Compound, Symmetry, Case, experiment, Method, Remark, Result
CrP4, "C2/c, no. 15", -, -, r²SCAN, -, elastic constant C11 299 GPa; elastic constant C12 72.4 GPa; elastic constant C13 24.2 GPa; elastic constant C22 256 GPa; elastic constant C23 -6.9 GPa; elastic constant C33 200 GPa
Mg3Au4Sn, "Im-3m, no. 229", "Sb substituting for Sn, substituted fraction x = 1/4", -, GGA-PBEsol, -, average DOS within approximately ±0.4 eV of the Fermi level 0.287 states/eV per atom
Zr3Zn3N, "Fd-3m, no. 227", -, -, r²SCAN, -, net magnetic moment μ 0.00 μB/atom
CdThF6, "Fm-3m, no. 225", using the CaThF6 cell parameters, -, GGA-PBEsol, -, lowest Γ-point phonon frequency excluding acoustic modes (imaginary reported as negative) 48.60 cm-1; mean clamped-ion dielectric constant 2.075; mean long-wavelength refractive index 1.440; ne − no 0.000
LiZn(100)/PdSe2(001), -, -, -, r²SCAN+rVV10, this method failed a lab check: work of separation, interface separation energy 1.42 J m⁻²
BaTiTeO6, "P-31c, no. 163", -, -, r²SCAN, -, shortest Te–O bond length 1.93 Å; shortest Ti–O bond length 1.97 Å; shortest Ba–O bond length 2.71 Å
Ba2BiSbO6(0001)/Sc2O2S(0001), -, -, -, r²SCAN+rVV10 with HSE06 band edges, -, VBO (Ba2BiSbO6 − Sc2O2S) 0.56 eV
SrCuRuO5, "C2/c, no. 15", -, -, r²SCAN, "has imaginary modes; may be too low, without LO-TO splitting", phonon cut-off frequency ν_max 696 cm-1
ZnBeTe2, "R3m, no. 160", (11-20) slab, -, r²SCAN+rVV10, -, γ_surf 0.45 J m⁻²
BaLaPd2As2, "P-3m1, no. 164", -, -, TPSS, -, average DOS within approximately ±0.4 eV of the Fermi level 0.344 states/eV per atom
CsK2At3, "P-3m1, no. 164", -, -, r²SCAN+rVV10, -, Cs 5p orbital occupancy per atom 6.0; occupied Cs 5p band center relative to the valence band maximum -7.38 eV; K 3p orbital occupancy per atom 6.0; occupied K 3p band center relative to the valence band maximum -12.64 eV; At 6p orbital occupancy per atom 5.7; occupied At 6p band center relative to the valence band maximum -0.56 eV
Ir5Pd, "Cmmm, no. 65", -, -, r²SCAN, -, electronic DOS at the Fermi energy 1.09 per eV per atom
K2CmF6, "Immm, no. 71", -, -, r²SCAN, -, distance to the convex hull 0.0 meV per atom; cohesive energy of the solid 4.57 eV/atom; crystallographic density Dx 4.85 g/cm^3; total magnetic moment 6 μB per formula unit; ΔEf with SOC -3.396 eV/atom
Be2AlSbTe2, "Cc, no. 9", -, -, r²SCAN+rVV10, -, E_form -0.34 eV/atom
GaTaO4, "C2/m, no. 12", -, -, r²SCAN, -, cell volume per atom 12.4 Å3/atom
CaCuAl, "Pnma, no. 62", -, -, PET-OMat-S (machine-learned potential), -, cell volume per atom 20.0 Å3/atom
Th6Cd7, "Pbam, no. 55", -, -, r²SCAN, -, Th 6d orbital occupancy per atom 3.4; Th 6d-band center vs. EF (occupied states) -1.43 eV; Th 5f orbital occupancy per atom 0.4; Th 5f-band center vs. EF (occupied states) -0.87 eV; Cd 4d orbital occupancy per atom 9.9; Cd 4d-band center vs. EF (occupied states) -8.99 eV
LiIn3, "Pm-3m, no. 221", -, -, SevenNet-l3i5 (machine-learned potential), -, compression modulus 33 GPa
Cd(CH4N2S)2(SCN)2, P-1, -, -, r²SCAN+rVV10, -, elastic constant C44 11.0 GPa; elastic constant C55 13.2 GPa; elastic constant C66 12.8 GPa; elastic constant C14 -0.9 GPa; elastic constant C15 0.8 GPa; elastic constant C16 -3.6 GPa
3c-Fe7Se8, -, -, -, r²SCAN, -, calculated minimum direct band gap 0.19 eV
Ga6S2Se2Te5, "C2/m, no. 12", -, -, TM, doubtful: it includes the strain energy of another functional's geometry, E_form -0.36 eV/atom
Sn2TeS6, P-31m, -, -, r²SCAN+rVV10, -, electron effective mass m* 0.66 m_e
HgCdS2, "Pmn21, no. 31", "interstitial H atom, optimal growth conditions for forming the defect", -, r²SCAN+rVV10 with HSE06 band edges, -, defect formation enthalpy with the Fermi energy at midgap 0.73 eV
HoFeO3, Pnma, -, "size of the birefringence = 0.042 (orthorhombic perovskite, at 633 nm)", PBEsol+U, "of the electrons alone, at long wavelengths, on the crystal relaxed again in that, with a U of 3.5 eV on Fe", optical refractive index 2.53; optical birefringence 0.0843
Na5Nd4Si4O16F, "I-4, no. 82", "Zr substituting for Nd, optimal growth conditions for forming the defect", -, r²SCAN with HSE06 band edges, further charges may be stable, defect formation enthalpy with the Fermi energy at midgap -0.35 eV
Y4MgZn5, P4/mmm, -, -, r²SCAN, -, E_form -0.32 eV/atom
TiVGe, "I4/mmm, no. 139", -, -, RPA@r²SCAN, -, E_form -0.60 eV/atom
Fe2Ge, P-62m, -, -, GGA-PBEsol, -, average DOS within approximately ±0.4 eV of the Fermi level 0.759 states/eV per atom; spin polarization near EF -57.14 %; largest atomic spin magnetic moment 2.282 Bohr magnetons
CuAu-I ordered InGaAs2, P-4m2, "Si on Ga's site next to Si on In's site, an ordered alloy", -, r²SCAN, Si_Ga–Si_In(+2) can rearrange into a lower defect, association energy for Si_Ga[+1] + Si_In[+1] -> (Si_Ga-Si_In)[+2] (energy released on pairing) -0.30 eV
SrMnGe, "P4/nmm, no. 129", -, -, r²SCAN, -, mean Mn spin moment together with the spin it induces in its surroundings 4.56 Bohr magnetons
Ca3FeAlSi3O12, Ia-3, -, -, r²SCAN+U, -, Ca-site Vzz -3.56 ×10²¹ V/m²; calcium electric field gradient (EFG) asymmetry parameter 0.24; size of the Ca NMR quadrupolar coupling CQ 3.51 MHz; maximum calcium nuclear quadrupole resonance (NQR) frequency 0.748 MHz; Fe-site Vzz 3.59 ×10²¹ V/m²; iron electric field gradient (EFG) asymmetry parameter 0.00
SbSBr, C2/m, at 2 GPa, -, HSE06+D3, -, lowest Γ-point phonon frequency excluding acoustic modes (imaginary reported as negative) 44.72 cm-1